Computed values

DFT (r2SCAN) run on NaBe7Sn8As16 (I-4) finished: total magnetic moment = 0.00 μB/formula unit
DFT (r2SCAN) run on SmRu2Si2 (I4/mmm) (remark: 4f moments left out) finished: net magnetic moment = 0.00 μB per formula unit
r2SCAN+rVV10 run on tetragonal Ti2Au2Cd9 (I4/mmm) finished: net magnetic moment per formula unit = 0.00 μB
r2SCAN+U run on NaMgFeF6 (Pm) finished: net magnetic moment per formula unit = 0.00 μB
DFT (r2SCAN) run on orthorhombic CrRhAs2 (Pmn2_1) finished: magnetic moment per formula unit = 2.58 μB
DFT (r2SCAN) run on orthorhombic Fe(OH)Cl (Cmc2_1) finished: magnetic moment per formula unit = 0.00 μB
r2SCAN+rVV10 run on tetragonal NaNb4In (P4/nmm) finished: net moment per formula unit = 0.00 μB
DFT (r2SCAN) run on tetragonal Rh4Co (I4/mmm) (remark: another spin order may be lower) finished: net magnetic moment = 2.93 μB/formula unit
r2SCAN+rVV10 run on triclinic Re2Te3S (P-1) finished: magnetic moment = 0.00 μB per formula unit
DFT-PBEsol run on B2 TiZn (Pm-3m) finished: total spin moment = 0.00 μB/formula unit
r2SCAN+rVV10 run on orthorhombic K2EuI4 (Pbam) finished: magnetic moment per formula unit = 7.0 μB
PBE+U run on tetragonal H4Pb2CuO4BrCl (P4mm) (remark: another spin order may be lower) finished: magnetic moment = 1.00 μB per formula unit
rev-vdW-DF2 run on trigonal CuTe5 (P-3m1) finished: net magnetic moment = 0.00 μB per formula unit
r2SCAN+rVV10 run on orthorhombic Y2BiO3Br3 (Pmmn) finished: net moment = 0.00 μB/formula unit
vdW-DF-C09 run on trigonal HfMnTe4 (P-3m1) (remark: another spin order may be lower) finished: total spin moment = 3.00 μB/formula unit
DFT (r2SCAN) run on monoclinic Ag3V4O12 (C2) finished: net moment per formula unit = 1.00 μB
LAK run on L12 Fe3Ga (Pm-3m) finished: magnetic moment = 7.75 μB/formula unit
MS2 run on rutile MoO2 finished: net moment per formula unit = 2.00 μB
DFT (r2SCAN) run on monoclinic Sc5ZrN6 (C2/m) finished: magnetic moment = 0.00 μB/formula unit
r2SCAN+rVV10 run on trigonal Cu7Te6 (P-3m1) finished: magnetic moment per formula unit = 0.00 μB
r2SCAN+U run on triclinic CuCrMo2O8 (P-1) finished: total magnetic moment = 0.00 μB per formula unit
DFT (r2SCAN) run on monoclinic Nd2Ti4O11 (C2/c) (remark: 4f moments left out) finished: magnetic moment per formula unit = 0.00 μB
r2SCAN+rVV10 run on orthorhombic Cs2Te5 (Cmcm) finished: magnetic moment per formula unit = 0.00 μB
DFT (r2SCAN) run on monoclinic Cs6Zn2O5 (Cm) finished: magnetic moment = 0.00 μB/formula unit
r2SCAN+rVV10 run on Cs3SnTe3 (C2/c) finished: net moment = 0.00 μB/formula unit
HSE06+D3 run on Hg2CdGa2Sn6I14Br2Cl8 (P-1) finished: magnetic moment = 0.00 μB per formula unit
r2SCAN+rVV10 run on tetragonal ZnPt(CN)4 (P4_2/mcm) finished: total magnetic moment = 0.00 μB/formula unit
DFT-PBEsol run on cubic CoNi7 (Fm-3m) finished: net moment = 5.94 μB/formula unit
r2SCAN+rVV10 run on monoclinic ReBrCl6 (C2/c) finished: magnetic moment = 0.00 μB per formula unit
r2SCAN+U run on Bi2CoFeO6 (P4mm) finished: magnetic moment per formula unit = 1.0 μB
DFT (r2SCAN) run on orthorhombic Sr2MgPaS5 (Cmc2_1) finished: total spin moment = 0.00 μB/formula unit
DFT (r2SCAN) run on ScCo6Sn6 (P6/mmm) finished: magnetic moment per formula unit = 0.00 μB